Computed values

formula	symmetry	functional	shear modulus of elasticity [GPa]	modulus of elasticity [GPa]
RbRu2O6 (rubidium ruthenium oxide)	Fd-3m	r2SCAN meta-GGA	83	203